Computed values

Formula	Space group	Functional	Entropy at 298.15 K [J/(mol K)]
ordered Cd₀.₅Mg₀.₅Se	P3m1, trigonal	PET-OMAD-S (machine-learned potential)	78.48